DFT results

- LiAl2 (space group Fm-3m, #225): vdW-DF (remark: without LO-TO splitting) highest zone-center phonon frequency 420 cm-1
- Ba2InGa3 (space group Cm): PBEsol (remark: without LO-TO splitting) highest zone-center phonon frequency 163 cm-1
- PtSeTe (space group P-3m1, #164), -2.25% uniaxial strain along [1-100]: r²SCAN+D3(BJ) (remark: without LO-TO splitting) highest zone-center phonon frequency 213 cm-1
- Ca2Rh3In (space group R-3m, #166): r2SCAN (remark: without LO-TO splitting) highest zone-center phonon frequency 258 cm-1
- NbWS4 (space group Amm2, #38): r²SCAN+D3(BJ) (remark: without LO-TO splitting) highest zone-center phonon frequency 424 cm-1
- YZn5 (space group P6/mmm, #191): r2SCAN (remark: without LO-TO splitting) highest zone-center phonon frequency 248 cm-1
- Bi3InSe6 (space group R3m): r²SCAN+rVV10 (remark: without LO-TO splitting) highest zone-center phonon frequency 191 cm-1
- InGa3Te3S (space group P3m1), at 0.5 GPa: HSE06+D3 (remark: without LO-TO splitting) highest zone-center phonon frequency 294 cm-1
- Sc5C3N (space group P63mc), +1.5% shear strain between [0001] and [1-100]: MACE-MPA-0 (machine-learned potential) (remark: without LO-TO splitting) highest zone-center phonon frequency 575 cm-1
- NbFeIrAl (space group F-43m, #216): PET-OMat-S (machine-learned potential) (remark: without LO-TO splitting) highest zone-center phonon frequency 292 cm-1
- Bi2OS2 (space group C2/m): SevenNet-0+D3(BJ) (machine-learned potential) (remark: without LO-TO splitting) highest zone-center phonon frequency 476 cm-1
- CaSb2S3O (space group Cm, #8): r2SCAN (remark: without LO-TO splitting) highest zone-center phonon frequency 573 cm-1
- PdAuIn2 (space group P-3m1, #164), -3% biaxial strain in the (0001) plane: PET-OMat-S (machine-learned potential) (remark: without LO-TO splitting) highest zone-center phonon frequency 151 cm-1
- KCuHfS3 (space group Cmcm, #63): r2SCAN (remark: without LO-TO splitting) highest zone-center phonon frequency 344 cm-1
- Ta4W4Mo3 (space group C2/m, #12): MACE-MPA-0 (machine-learned potential) (remark: without LO-TO splitting) highest zone-center phonon frequency 229 cm-1
- delta-AuSn, +1% uniaxial strain along [0001]: PBEsol (remark: without LO-TO splitting) highest zone-center phonon frequency 154 cm-1
- LiCa2AgI6 (space group R3, #146): r2SCAN (remark: without LO-TO splitting) highest zone-center phonon frequency 203 cm-1
- YPdP (space group P63/mmc), +1% biaxial strain in the (0001) plane: HISS (remark: without LO-TO splitting) highest zone-center phonon frequency 296 cm-1
- calcium pyroniobate (space group C2/m, #12): r2SCAN (remark: without LO-TO splitting) highest zone-center phonon frequency 879 cm-1
- Zr2VC3 (space group P-3m1, #164): PBEsol (remark: without LO-TO splitting) highest zone-center phonon frequency 640 cm-1
- LiIn2BiI6 (space group R3, #146): PBEsol (remark: without LO-TO splitting) highest zone-center phonon frequency 188 cm-1
- GaVS4 (space group Pnc2, #30): PBEsol (remark: without LO-TO splitting) highest zone-center phonon frequency 388 cm-1
- Zr6Co7Al16 (space group Fm-3m, #225): r2SCAN (remark: without LO-TO splitting) highest zone-center phonon frequency 400 cm-1
- langasite-type Ba3Ga2Ge4O14: r2SCAN (remark: without LO-TO splitting) highest zone-center phonon frequency 835 cm-1
- K6MnS4 (space group P6_3mc, #186): r²SCAN+rVV10 (remark: without LO-TO splitting) highest zone-center phonon frequency 269 cm-1
- GaTa4Te4Se4 (space group F-43m, #216): r²SCAN+rVV10 (remark: has imaginary modes; without LO-TO splitting) highest zone-center phonon frequency 266 cm-1
- Ti2MnFeRu4 (space group I4/mmm): PBEsol (remark: without LO-TO splitting) highest zone-center phonon frequency 306 cm-1
- InSeS (space group C2/m, #12): PET-MAD-S 1.6+D3(BJ) (machine-learned potential) (remark: without LO-TO splitting) highest zone-center phonon frequency 325 cm-1
- Ga2GeTe (space group I-42d, #122), +3% biaxial strain in the (001) plane: PBEsol (remark: without LO-TO splitting) highest zone-center phonon frequency 272 cm-1
- BiCu2F8 (space group I422): r2SCAN (remark: has imaginary modes; without LO-TO splitting) highest zone-center phonon frequency 549 cm-1
- TlMnZrF7 (space group Cmcm, #63): r²SCAN+U (remark: without LO-TO splitting) highest zone-center phonon frequency 584 cm-1
- W3VCN (space group Imm2, #44): PBEsol (remark: without LO-TO splitting) highest zone-center phonon frequency 758 cm-1